Computed values

At the SevenNet-l3i5 (machine-learned potential) level, MnNi6Hg (space group P4/mmm) shows a shear modulus (VRH average) of 48.84 GPa, an E_VRH of 132.1 GPa, a C11 of 191.5 GPa, a C12 of 111.6 GPa, a C13 of 137.2 GPa and a C33 of 192.8 GPa.